Crystal & Space group & Method & Result \\
\hline
Zn$_2$Ni$_4$ZrGe & P4/mmm, #123 & DFT (r2SCAN) & volume of the unit cell (8 atoms) 103.4 Å³ \\
Fe$_2$Sr$_6$O$_9$ & Cmmm, #65 & r²SCAN+U & unit cell volume (34 atoms) 510.3 Å³ \\
Ag$_2$Cs$_7$Cl$_{10}$ & I$\bar{4}$m2, #119 & r²SCAN+rVV10 & unit-cell volume (Z = 2) 1209 Å³ \\
hcp Ru & P63/mmc & DFT-PBE & unit cell volume 27.63 Å³; number of atoms in the cell 2 \\
Ir$_4$Sb$_3$AsS$_4$ & R3, #146 & DFT-PBEsol & unit cell volume (hexagonal axes, Z = 3) 635.6 Å³; volume per atom 17.66 Å³ \\
Co$_2$TeO$_6$ & C2/m, #12 & r²SCAN+U+rVV10 & conventional cell volume (Z = 4) 375.1 Å³ \\
FeCdO$_3$ & Cm, #8 & DFT (r2SCAN) & unit-cell volume 209.6 Å³; number of atoms in the cell 20; volume per atom 10.48 Å³ \\
LiO & F$\bar{4}$3m, #216 & TM & unit cell volume (8 atoms) 82.84 Å³ \\